Simulation summary

Calculations on In substituting for Hf complexed with an O-site vacancy in monoclinic HfO$_2$ (#14) with DFT-r2SCAN yield a pair binding energy (> 0 is attractive) for ($\mathrm{In_{Hf}}$–$\mathrm{V_{O}}$)$^{•}$ from $\mathrm{In_{Hf}}$′ + $\mathrm{V_{O}}^{••}$ of 1.01 eV, a pair binding energy (> 0 is attractive) for ($\mathrm{In_{Hf}}$–$\mathrm{V_{O}}$)′ from $\mathrm{In_{Hf}}$′ + $\mathrm{V_{O}}^{×}$ of 1.66 eV, a pair binding energy (> 0 is attractive) for ($\mathrm{In_{Hf}}$–$\mathrm{V_{O}}$)′′ from $\mathrm{In_{Hf}}$′ + $\mathrm{V_{O}}$′ of 1.50 eV and a pair binding energy (> 0 is attractive) for ($\mathrm{In_{Hf}}$–$\mathrm{V_{O}}$)′′′ from $\mathrm{In_{Hf}}$′ + $\mathrm{V_{O}}$′′ of 1.39 eV.

Calculations on the (010) surface of Au3AsSe4 (Pmn21) with r2SCAN+rVV10 yield an E$_{vac}$ − E$_{VBM}$ of 5.34 eV.

With r2SCAN+U, we obtain for VInNa$_2$F$_6$ (#1) a 300 K effective density of valence-band states N$_V$ of 2.3e+20 cm⁻³, an energy separation to the next valence band of the same spin of 0.12 eV and a magnitude of the VBM offset between spin channels of 0.90 eV.

With DFT-r2SCAN, we obtain for Mn$_2$C (#162) a mean Mn Bader volume of 10.6 Å3 and a mean C Bader volume of 9.9 Å3.

With DFT-r2SCAN, we obtain for PuInAcO$_6$ (#163) a 300 K effective density of valence-band states N$_V$ of 5.9e+20 cm⁻³, an energy separation to the next valence band of the same spin of 0.00 eV and a magnitude of the VBM offset between spin channels of 1.07 eV.

Calculations on LiLa2Fe2Po2O12 (P3) with r2SCAN+U yield an electron density-of-states effective mass of 1.4 mₑ, a conduction band effective density of states N$_c$ at room temperature of 4.4e+19 cm⁻³, a CB1–CB2 separation within the CBM spin channel of 1.26 eV, an energy offset to the CBM of the other spin channel of 0.17 eV, an effective hole mass of 40 mₑ and a DOS effective mass m*$_{DOS}$ (holes) of 18 mₑ.

Calculations on InVPF$_6$ (#143) with N12-SX yield a theoretical energy band gap of 2.91 eV.

Calculations on a (001)-oriented surface of orthorhombic SnPd (top layer Sn, then Pd) with DFT-r2SCAN yield an electron work function of 4.27 eV.

Calculations on Ag$_2$Zr (#191) with DFT-r2SCAN yield a mean Zr Bader volume of 16.1 Å3 and a mean Ag Bader volume of 19.9 Å3.

With DFT-r2SCAN, we obtain for the Mössbauer signal from 121Sb nuclei in Sn$_3$Pd$_{12}$Sb (#123) a Sb isomer shift δ (vs. InSb) of 0.51 mm/s, a quadrupole coupling eQV_zz at the Sb site of -0.79 mm/s, a V$_{zz}$ at the Sb nucleus of 1.80 ×10²¹ V/m² and an electric field gradient asymmetry η at the antimony nucleus of 0.00.

Calculations on CrIn$_3$Tl$_3$Br$_8$ (#12) with r2SCAN+U+rVV10 yield a mean Tl Bader volume of 32.9 Å3, a mean In Bader volume of 31.8 Å3, a mean Cr Bader volume of 13.2 Å3 and a mean Br Bader volume of 37.5 Å3.

With SevenNet-l3i5 (machine-learned potential), we obtain for K$_2$Rb$_2$CsH$_5$ (#12) a formation energy from the elements of -0.18 eV per atom.

Calculations on Y3AuIn2 (P4/mmm) with DFT-r2SCAN yield a volume per atom of 25.4 Å³/atom.

Calculations on Ge substituting for Si complexed with a N-site vacancy in beta-Si$_3$N$_4$ with DFT-r2SCAN yield a trap level E$_t$ − E$_v$ (3+/+) of -0.47 eV, a trap level E$_t$ − E$_v$ (+/0) of 1.95 eV, a trap level E$_t$ − E$_v$ (0/−) of 2.41 eV, a trap level E$_t$ − E$_v$ (−/2−) of 4.04 eV and a trap level E$_t$ − E$_v$ (2−/3−) of 4.09 eV.

With r2SCAN+U, we obtain for Sr2CoCmO6 (P-1) a volume per atom of 13.5 Å³/atom.

Calculations on apatite Ca$_5$P$_3$O$_{12}$F(11-20) with a rhombohedral InSe(0001) overlayer with r2SCAN+rVV10 yield a work of separation (WoS) of 0.274 J/m^2, a minimum atom–atom distance between film and substrate of 2.91 Å and a potential step due to the interface dipole of 0.211 eV.

Calculations on Ca2BiScO6 (P21/c) (at 300 K) with DFT-r2SCAN yield a κ$_L$ along a of 3.9 W/m-K, a κ$_L$ along b of 3.9 W/m-K and a κ$_{lat}$ (c axis) of 4.2 W/m-K.

Calculations on Al$_2$TeO$_6$ (#162) with DFT-r2SCAN yield a modulus of rigidity of 178 GPa and a modulus of elasticity in tension of 431 GPa.

Calculations on the (110) surface of Ni3In (Pm-3m) (ending in NiIn over 2 Ni) with DFT-r2SCAN yield an electron work function of 4.22 eV.

Calculations on fcc Al(111)/zinc-blende ZnTe(110) with r2SCAN+rVV10 with HSE06 band edges (remark: this method failed a lab check: a barrier's change between two metals on one substrate) yield an E$_c$ − E$_F$ at the interface of 1.12 eV and an E$_F$ − E$_v$ at the interface of 0.917 eV.

Calculations on RuNiHf$_2$Sb$_2$ (#122) with DFT-r2SCAN yield a F$_{vib}$ including zero-point energy at 50 K of 29 meV atom⁻¹, a F$_{vib}$ including zero-point energy at 100 K of 26 meV atom⁻¹, a F$_{vib}$ including zero-point energy at 200 K of 7 meV atom⁻¹, a F$_{vib}$ including zero-point energy at 298 K of -23 meV atom⁻¹, a F$_{vib}$ including zero-point energy at 600 K of -158 meV atom⁻¹ and a F$_{vib}$ including zero-point energy at 1000 K of -397 meV atom⁻¹.

With MPB, on r2SCAN with the gap of HSE06, we obtain for GaGeO$_3$ (#162) (gap: HSE06) a minimum wavelength for anomalous GVD in a waveguide of 760 nm.

With DFT-HSE06, we obtain for PaCaCl$_6$ (#12) a theoretical energy band gap of 3.27 eV.

With DFT-HSE06, we obtain for the (0001) surface of Sr2NBr (R-3m) (ending in half a plane of Br over Sr, from the bulk band edges) an E$_{vac}$ − E$_{VBM}$ of 5.74 eV.